Calculated properties

We ran a dielectric-dependent hybrid+SOC on the CaZrO3/KTa0.75Nb0.25O3 interface, (001) orientation, at the in-plane lattice constant of CaZrO3 (remark: this method failed a lab check: barrier for electrons) and found that its conduction band offset ΔEc (positive if lower in the first layer) is -2.333 eV.
When LaSn2Ge (space group P4/mmm) is calculated with r2SCAN, the La 5d contribution to N(EF) in states per eV per La atom is 0.40, the La 4f contribution to N(EF) in states per eV per La atom is 0.21, the Sn 5s contribution to N(EF) in states per eV per Sn atom is 0.076, the Sn 5p contribution to N(EF) in states per eV per Sn atom is 0.43, the Ge 4s contribution to N(EF) in states per eV per Ge atom is 0.067 and the Ge 4p contribution to N(EF) in states per eV per Ge atom is 0.51.
We ran HSE06 on TiS (space group P63/mmc) (-1.6% biaxial strain in the (10-10) plane) and found that its lowest optical-branch frequency at the BZ center (negative for an imaginary mode) is 264.0 cm-1.
We ran r2SCAN+rVV10 on Ta2CSeS (space group P3m1, no. 156) and found that its shear modulus G is 49.9 GPa, its Young modulus is 123 GPa, its negative ratio of transverse to axial strain is 0.23, its mass density is 9.70 g/cm³, its K is 59.1 GPa and its universal anisotropy factor AU is 5.5.
When Rh2CuAl (space group P2/m) is calculated with r2SCAN, the cell volume per atom is 13.3 Å³/atom.
We ran r2SCAN on V2RhIr (space group Cmmm, no. 65) (remark: metallic, and in good metals electrons carry most of the heat) and found that its B/G ratio is 2.09, its longitudinal sound velocity is 5.84 km/s, its transverse sound velocity is 3.16 km/s, its vm is 3.53 km/s, its ΘD is 440 K and its minimum lattice thermal conductivity κ_min is 1.2 W/m-K.
When RbAuF6 (space group R-3, no. 148) (+1% (0001) biaxial strain) is calculated with DD-RSH-CAM, the computed electronic band gap is 8.65 eV.
We ran r2SCAN on YHf3N4 (space group P63/mmc, no. 194) and found that its rms vibrational amplitude of yttrium in the c direction at 298 K is 0.054 Å, its rms vibrational amplitude of yttrium in a direction perpendicular to c at 298 K is 0.051 Å, its rms vibrational amplitude of hafnium in the c direction at 298 K is 0.053 Å, its rms vibrational amplitude of hafnium in a direction perpendicular to c at 298 K is 0.054 Å, its rms vibrational amplitude of nitrogen in the c direction at 298 K is 0.061 Å and its rms vibrational amplitude of nitrogen in a direction perpendicular to c at 298 K is 0.062 Å.
We ran r2SCAN, at 300 K with vibrations on Ir2OsO6 (space group P42/mnm, no. 136) and found that its mean atomic volume at T = 300 K (r²SCAN, lattice vibrations included) is 10.70 Å³/atom.
When SrPdIn (space group Pnma, no. 62) is calculated with r2SCAN, the F_vib(50 K) is 17 meV atom⁻¹, the F_vib(100 K) is 10 meV atom⁻¹, the F_vib(200 K) is -19 meV atom⁻¹, the F_vib(298 K) is -60 meV atom⁻¹, the F_vib(600 K) is -231 meV atom⁻¹ and the F_vib(1000 K) is -518 meV atom⁻¹.
When the ZnInGaO4 (001) surface (space group Cmcm, no. 63) (terminated by half a plane of InO2 over ZnGaO2, from the bulk band edges) is calculated with r2SCAN, the surface electron affinity is 4.49 eV.
We ran HSE06 on AgV2O6 (space group P-1, no. 2) (temperature: 300) and found that its four-phonon scattering rate normalized to the total rate for heat-carrying phonons at 300 K (BTE at the HSE06 level) is 23.5 % and its mean free path above which phonons carry half of the heat at 300 K (Boltzmann transport, HSE06) is 5.8 nm.
We ran r2SCAN+SOC on AgCdGaTe3 (space group Cm, no. 8) (remark: The undoped crystal's own electrons and holes change the coefficient by 10 μV/K or more up to 10¹⁹ per cm³ at 600 K and up to 10¹⁹ at 900 K, and the second set's often at heavier doping and lower temperature too. Those values, of which some even have their sign reversed, hang on the gap, and on giving electrons and holes the same relaxation time. r2SCAN usually makes a gap too narrow. HSE06 gives these bands a gap of 0.61 eV) and found that its intrinsic σ/τ along the most conductive axis at 300 K is 0.016 ×10¹⁸ per Ω m s, its intrinsic σ/τ along the most conductive axis at 600 K is 0.44 ×10¹⁸ per Ω m s, its intrinsic σ/τ along the most conductive axis at 900 K is 1.9 ×10¹⁸ per Ω m s, its undoped σ/τ along the second-best conducting axis at 300 K is 0.0080 ×10¹⁸ per Ω m s, its undoped σ/τ along the second-best conducting axis at 600 K is 0.21 ×10¹⁸ per Ω m s and its undoped σ/τ along the second-best conducting axis at 900 K is 0.74 ×10¹⁸ per Ω m s.
When hole carriers in MgPSe2S (space group C2/m, no. 12) is calculated with HSE06+SOC, the 300 K Seebeck coefficient when doped to 1e+18 carriers per cubic centimeter is 579 μV/K, the 300 K Seebeck coefficient when doped to 1e+19 carriers per cubic centimeter is 382 μV/K, the 300 K Seebeck coefficient when doped to 1e+20 carriers per cubic centimeter is 191 μV/K and the 300 K Seebeck coefficient when doped to 1e+21 carriers per cubic centimeter is 46 μV/K.
When Sc2FeVO6 (space group R3, no. 146) ((0001) biaxial strain, ε∥ = -2.4%, ε⊥ = 0) is calculated with r2SCAN (remark: doubtful: the run may have ended in a false, metastable or unconverged electronic or spin state), the electronic density of states near the Fermi level (within about 0.2 eV) is 0.787 states/eV per atom, the spin polarisation of the electronic states near the Fermi level is 0.04 %, the largest on-site spin moment is 3.793 μ_B, the strain energy per atom is 36.64 meV atom⁻¹ and the average in-plane stress (tensile positive) is -13.40 GPa.
When CuPSe (space group Pnma, no. 62) is calculated with r2SCAN+SOC (remark: The undoped crystal's own electrons and holes change the coefficient by 10 μV/K or more up to 10²¹ per cm³ at 300 K, up to 10²¹ at 600 K and up to 10²¹ at 900 K, and the second set's often at heavier doping and lower temperature too. Those values, of which some even have their sign reversed, hang on the overlap, and on giving electrons and holes the same relaxation time. r2SCAN can close a real gap), the σcc/τ at zero doping and T = 300 K is 26 ×10¹⁸ per Ω m s, the σcc/τ at zero doping and T = 600 K is 27 ×10¹⁸ per Ω m s and the σcc/τ at zero doping and T = 900 K is 29 ×10¹⁸ per Ω m s.
We ran r2SCAN+U on BaZnFeF7 (space group P21/c, no. 14) and found that its average Bader volume of Ba is 23.4 Å³, its average Bader volume of Zn is 8.5 Å³, its average Bader volume of Fe is 7.2 Å³ and its average Bader volume of F is 13.3 Å³.
When Li8TaO6 (space group P-1, no. 2) is calculated with r2SCAN, the B/G ratio is 1.64, the longitudinal sound velocity is 6.72 km/s, the transverse sound velocity is 3.90 km/s, the vm is 4.33 km/s, the ΘD is 628 K and the minimum lattice thermal conductivity κ_min is 1.9 W/m-K.
When spinel CdAl2O4 (space group Fd-3m, no. 227) is calculated with rev-vdW-DF2, the cell volume per atom is 10.8 Å³/atom.
We ran HSE06 on Ba3MgCd5As6 (space group I-4m2, no. 119) (carriers: both) and found that its min[E_CB2(k) − E_CB1(k)] for k near the CBM (HSE06, up to 5 eV) is 0.07 eV, its smallest principal hole effective mass (HSE06) is 0.08 mₑ, its mh* in the heaviest direction (HSE06) is 1.14 mₑ, its assured m*_DOS,h (HSE06) is 0.44 mₑ, its valence-band Nv*K* at the HSE06 level is 3.2 and its assured hole Fermi surface complexity factor (HSE06) is 3.2.
When the GaPO4(0001) [P3121]/CdAs2(100) [I4122] interface, coincidence cell 2 is calculated with r2SCAN+rVV10, the separation work is 1.44 J/m^2, the shortest distance across the interface is 2.14 Å and the interface dipole is 0.531 eV.
When La6N5S (space group C2/m, no. 12) is calculated with r2SCAN, the La 5d contribution to N(EF) in states per eV per La atom is 0.28, the La 4f contribution to N(EF) in states per eV per La atom is 0.031, the N 2p contribution to N(EF) in states per eV per N atom is 0.038 and the S 3p contribution to N(EF) in states per eV per S atom is 0.030.
When the Sm2O2S(0001) [P-3m1]/Ga2Te5(100) [I4/m] heterointerface is calculated with r2SCAN+rVV10 with HSE06 band edges (remark: 4f levels left out), the valence band offset ΔEv (positive if lower in the substrate) is 0.21 eV and the conduction band offset ΔEc (positive if lower in the substrate) is 2.65 eV.
When ZrNCl on GeS is calculated with HSE06 with r2SCAN's spin-orbit shift, the computed band gap of the bottom layer is 2.38 eV and the computed band gap of the top layer is 2.88 eV.